First-principles data

At the r2SCAN with spin–orbit coupling level, free carriers (electrons) in GaVO4 (gallium vanadate) (C2/m) shows a maximum PF/τ at 300 K of 40 ×10¹⁰ W/(m K² s), a maximum PF/τ at 600 K of 49 ×10¹⁰ W/(m K² s) and a maximum PF/τ at 900 K of 47 ×10¹⁰ W/(m K² s).

At the r2SCAN with spin–orbit coupling level, hole-type charge carriers in MgGaAlTe4 (I-4) shows a maximum PF/τ at 300 K of 8.2 ×10¹⁰ W/(m K² s), a maximum PF/τ at 600 K of 23 ×10¹⁰ W/(m K² s) and a maximum PF/τ at 900 K of 37 ×10¹⁰ W/(m K² s).

According to r2SCAN with spin–orbit coupling, hole-type charge carriers in ScIrGe (Pnma) (remark: The undoped crystal's own electrons and holes change the coefficient by 10 μV/K or more up to 10²¹ per cm³ at 300 K, up to 10²¹ at 600 K and up to 10²¹ at 900 K, and the second set's often at heavier doping and lower temperature too. Those values, of which some even have their sign reversed, hang on the overlap, and on giving electrons and holes the same relaxation time. HSE06 gives these bands no gap) has a maximum PF/τ at 300 K of 0.29 ×10¹⁰ W/(m K² s), a maximum PF/τ at 600 K of 0.74 ×10¹⁰ W/(m K² s) and a maximum PF/τ at 900 K of 0.80 ×10¹⁰ W/(m K² s).

At the r2SCAN with spin–orbit coupling level, free carriers (electrons) in CdGaSbTe (R3m) (remark: The undoped crystal's own electrons and holes change the coefficient by 10 μV/K or more up to 10¹⁸ per cm³ at 600 K and up to 10¹⁸ at 900 K, and the second set's often at heavier doping and lower temperature too. Those values hang on the gap, and on giving electrons and holes the same relaxation time. r2SCAN usually makes a gap too narrow. HSE06 gives these bands a gap of 0.41 eV) shows a maximum PF/τ at 300 K with a Seebeck coefficient of at least 100 μV/K in magnitude of 0.60 ×10¹⁰ W/(m K² s) and a maximum PF/τ at 600 K with a Seebeck coefficient of at least 100 μV/K in magnitude of 2.7 ×10¹⁰ W/(m K² s).

According to HSE06 with spin–orbit coupling, free carriers (electrons) in ScNbIr2Sb2 (Pmn21) has a maximum PF/τ at 300 K of 6.5 ×10¹⁰ W/(m K² s), a maximum PF/τ at 600 K of 18 ×10¹⁰ W/(m K² s) and a maximum PF/τ at 900 K of 27 ×10¹⁰ W/(m K² s).

According to HSE06 with spin–orbit coupling, electrons in Sr3CaTi4O12 (C2) has a maximum PF/τ at 300 K of 27 ×10¹⁰ W/(m K² s), a maximum PF/τ at 600 K of 66 ×10¹⁰ W/(m K² s) and a maximum PF/τ at 900 K of 95 ×10¹⁰ W/(m K² s).

At the HSE06 with spin–orbit coupling level, holes in ZnS2O7 (P-1) (remark: The holes are so heavy that they may hop rather than move in bands, which the calculation assumes) shows a maximum PF/τ at 300 K of 7.7 ×10¹⁰ W/(m K² s), a maximum PF/τ at 600 K of 8.1 ×10¹⁰ W/(m K² s) and a maximum PF/τ at 900 K of 9.1 ×10¹⁰ W/(m K² s).

According to r2SCAN with spin–orbit coupling, electrons in La2ZnO4 (Pnma) has a maximum PF/τ at 900 K of 13 ×10¹⁰ W/(m K² s).

According to HSE06 with spin–orbit coupling, hole-type charge carriers in half-Heusler ZrRhSb has a maximum PF/τ at 300 K with a Seebeck coefficient of at least 100 μV/K in magnitude of 8.7 ×10¹⁰ W/(m K² s) and a maximum PF/τ at 600 K with a Seebeck coefficient of at least 100 μV/K in magnitude of 32 ×10¹⁰ W/(m K² s).

At the r2SCAN with spin–orbit coupling level, hole-type charge carriers in Ga8BiAs7 (F-43m) (remark: The undoped crystal's own electrons and holes change the coefficient by 10 μV/K or more up to 10¹⁹ per cm³ at 300 K, up to 10¹⁹ at 600 K and up to 10²⁰ at 900 K, and the second set's often at heavier doping and lower temperature too. Those values, of which some even have their sign reversed, hang on the gap, and on giving electrons and holes the same relaxation time. r2SCAN can close a real gap) shows a maximum PF/τ at 300 K of 4.0 ×10¹⁰ W/(m K² s), a maximum PF/τ at 600 K of 13 ×10¹⁰ W/(m K² s) and a maximum PF/τ at 900 K of 25 ×10¹⁰ W/(m K² s).

At the r2SCAN with spin–orbit coupling level, free carriers (electrons) in PtGeS (Pca21) (remark: The undoped crystal's own electrons and holes change the coefficient by 10 μV/K or more up to 10¹⁸ per cm³ at 900 K, and the second set's often at heavier doping and lower temperature too. Those values hang on the gap, and on giving electrons and holes the same relaxation time. r2SCAN usually makes a gap too narrow. HSE06 gives these bands a gap of 1.39 eV) shows a maximum PF/τ at 300 K of 8.1 ×10¹⁰ W/(m K² s), a maximum PF/τ at 600 K of 28 ×10¹⁰ W/(m K² s) and a maximum PF/τ at 900 K of 54 ×10¹⁰ W/(m K² s).

According to r2SCAN with spin–orbit coupling, holes in Sr2ZnAsP (Cmc21) has a maximum PF/τ at 300 K with a Seebeck coefficient of at least 100 μV/K in magnitude of 3.4 ×10¹⁰ W/(m K² s) and a maximum PF/τ at 600 K with a Seebeck coefficient of at least 100 μV/K in magnitude of 16 ×10¹⁰ W/(m K² s).